DFT results

## Na2AcPuO6 [P21/c]
r2SCAN meta-GGA results
me*: 21.00 m_0

## orthorhombic Ba5Bi4 [#64]
r2SCAN+rVV10 shifted to the HSE06 gap results
calculated absorption onset relative to the band gap: 0.45 eV
direct-transition absorption onset at α = 10 × 10⁴ cm⁻¹: 1.52 eV
optical absorption coefficient for vertical transitions at a wavelength of 589 nm: 35 per μm
ideal solar cell efficiency η (thickness L = 0.5 μm, direct absorption): 7.8 %

## CoNi6Al [P4/mmm]
r2SCAN meta-GGA results
EFG Vzz (Co): -4.49 ×10²¹ V/m²
Co-site field-gradient asymmetry parameter: 0.00
magnitude of the Co quadrupole coupling constant: 45.5 MHz
Co NQR frequency ν_NQR (highest line): 9.76 MHz
EFG Vzz (Al): -0.09 ×10²¹ V/m²
Al-site field-gradient asymmetry parameter: 0.00

## rhombohedral Cd2Hg2ZnSe5 [#160], +2.4% isotropic strain within the (10-10) plane
r2SCAN meta-GGA results
remark: without LO-TO splitting
maximum zone-center phonon frequency (no LO-TO splitting): 210 cm-1

## monoclinic Ag2Zn3F8 [#12], zinc vacancy, Wyck. 2a, frac. coords. 0 0 0
r2SCAN with HSE06 band edges results
remark: further charges may be stable
number of unpaired electrons in the -1 charge state: 1
number of unpaired electrons in the -2 charge state: 0.00

## Mg2ZnCdSe4 [Cm], +2% biaxial strain in the (010) plane
PET-OMAD-S+D3(BJ) (machine-learned potential) results
energy relative to the unstrained structure: 5.214 meV per atom
mean in-plane normal stress in the tension-positive convention: 1.685 GPa

## tetragonal Al4SnGeTe2 [#82], +1.2% uniaxial deformation along [110]
r2SCAN meta-GGA results
me*: 0.23 m_0

## AgRh(SO4)2 [C2/m]
r2SCAN+rVV10 results
bulk elastic modulus: 66 GPa

## monoclinic Ba3SrRu2O9 [#15], at T = 300 K
r2SCAN meta-GGA results
a-axis lattice thermal conductivity: 0.86 W/mK
κL,b: 0.79 W/mK
lattice thermal conductivity κl in the c direction: 0.80 W/mK

## C15 HfNi2 [Fd-3m]
r2SCAN meta-GGA results
partial DOS of Hf 5d states at EF per eV and Hf atom: 0.56
partial DOS of Ni 3d states at EF per eV and Ni atom: 0.42

## triclinic Mn2VS4 [#2]
r2SCAN+rVV10 results
ρ: 3.95 g/cm³
formation energy with respect to competing phases: 12 meV per atom
cohesive energy of the solid: 4.54 eV per atom

## tetragonal AuAl5Te8 [#111]
r2SCAN+rVV10 results
modulus of rigidity: 19.4 GPa
E-modulus: 49.5 GPa
Poisson's ratio: 0.28
ρ: 5.22 g/cm³
bulk modulus under hydrostatic loading: 37.2 GPa
AU: 0.77

## monoclinic Pd5AgAl6 [#10]
r2SCAN meta-GGA results
absorption cross section per unit volume of a small sphere in water from 400 to 700 nm: 29 μm²/μm³
absorption cross section per unit volume of a small sphere in water from 700 to 1350 nm: 1.5 μm²/μm³

## CuMnSnS4 [Imma]
r2SCAN meta-GGA results
N(EF) with SOC: 0.29 per eV per atom

## AgCu3 [R-3m], (11-20) surface, 5.3 Å film
r2SCAN meta-GGA results
DOS within ~0.2 eV of EF: 0.338 states/eV per atom

## monoclinic TaPt8Al2 [#12]
r2SCAN meta-GGA results
Fermi-level density of states: 0.58 per eV per atom

## triclinic FeVO4·H2O [#2]
r2SCAN+U results
bulk elastic modulus: 64 GPa

## rhombohedral Sr4Se3 [#166]
HSE06 hybrid DFT results
remark: without LO-TO splitting
maximum zone-center phonon frequency (no LO-TO splitting): 179 cm-1

## tetragonal Pd3Zn2In [#123], -1.2% uniaxial deformation along [100]
PET-MAD-S 1.6 (machine-learned potential) results
V/N: 15.1 Å^3/atom

## orthorhombic La4Ni3Rh [#25]
r2SCAN meta-GGA results
11 component of the elastic stiffness tensor in Voigt notation: 94.9 GPa
12 component of the elastic stiffness tensor in Voigt notation: 52.3 GPa
13 component of the elastic stiffness tensor in Voigt notation: 45.2 GPa
22 component of the elastic stiffness tensor in Voigt notation: 79.5 GPa
23 component of the elastic stiffness tensor in Voigt notation: 63.0 GPa
33 component of the elastic stiffness tensor in Voigt notation: 64.6 GPa

## orthorhombic MoCo2Rh [#63]
r2SCAN meta-GGA results
d ln M/d ln V: 1.92
bulk modulus under hydrostatic loading: 244 GPa

## monoclinic titanous chloride [#15]
r2SCAN+U+rVV10 shifted to the HSE06 gap results
calculated absorption onset relative to the band gap: 0.08 eV
direct-transition absorption onset at α = 10 × 10⁴ cm⁻¹: 4.56 eV
optical absorption coefficient for vertical transitions at a wavelength of 589 nm: 0.00 per μm
ideal solar cell efficiency η (thickness L = 0.5 μm, direct absorption): 7.3 %

## monoclinic Sr6SeS5 [#12], nitrogen dopant on a selenium site
HSE06 hybrid DFT results
(+1/0) donor level above the valence band: 0.81 eV
(+1/0) donor level below the conduction band: 2.55 eV
(0/−1) acceptor level above the valence band: 1.78 eV
(0/−1) acceptor level below the conduction band: 1.58 eV

## Yb2MgSi2 [P4/mbm]
r2SCAN meta-GGA results
average partial charge on ytterbium by Bader partitioning: 1.32 e
average partial charge on magnesium by Bader partitioning: 1.05 e
average partial charge on silicon by Bader partitioning: -1.84 e